First-principles data

SbSO [I4/mmm, No. 139], +1% uniaxial strain along [110] by LDA -> electronic DOS in a window of about ±0.2 eV centered on the Fermi energy 0.118 states/eV per atom
Nb2W5 [R-3m], +1% biaxial strain in the (0001) plane by r2SCAN+SOC -> electronic DOS in a window of about ±0.2 eV centered on the Fermi energy 0.369 states/eV per atom, E_strain 4.361 meV/atom, average in-plane stress (tensile positive) 4.282 GPa
Zr₆PdSe₂ [P-62m, No. 189] by PBEsol -> electronic DOS in a window of about ±0.2 eV centered on the Fermi energy 0.577 states/eV per atom, Hill shear modulus 60.73 GPa, Hill-averaged Young's modulus 157.9 GPa, elastic tensor component C11 211.2 GPa, elastic tensor component C12 89.57 GPa, elastic tensor component C13 97.15 GPa
ScNiNS [P4/mmm, No. 123] by r²SCAN -> electronic DOS in a window of about ±0.2 eV centered on the Fermi energy 0.366 states/eV per atom, mean Fermi velocity ⟨v_F⟩ 5.826 10⁵ m/s
CaY2Ru [P4/mmm] by rev-vdW-DF2 -> electronic DOS in a window of about ±0.2 eV centered on the Fermi energy 0.721 states/eV per atom
hexagonal zirconium monoxide, +0.5% biaxial strain in the (0001) plane by HSE06 -> electronic DOS in a window of about ±0.2 eV centered on the Fermi energy 0.021 states/eV per atom
Ti₃AuIn₂ [P4/mmm, No. 123], -1.5% biaxial strain in the (001) plane by PBEsol -> electronic DOS in a window of about ±0.2 eV centered on the Fermi energy 0.953 states/eV per atom, average in-plane stress (tensile positive) -2.352 GPa
TiInBr₆ [R-3, No. 148] by MVS -> electronic DOS in a window of about ±0.2 eV centered on the Fermi energy 0.496 states/eV per atom